First-principles data

formula, symmetry, functional, result
hexagonal Al2 Ca1 P2, P6_3/mmc, r2SCAN + spin-orbit coupling, magnitude of the valence-band spin splitting 0.00 meV; valence-band spin-splitting coefficient α 0.00 eV Å; magnitude of the conduction-band spin splitting 0.00 meV; coefficient α of the linear-in-k spin splitting in the conduction band 0.00 eV Å
monoclinic K1 Mo2 S4, P2, r2SCAN + spin-orbit coupling, magnitude of the valence-band spin splitting 0.00 meV; magnitude of the conduction-band spin splitting 0.00 meV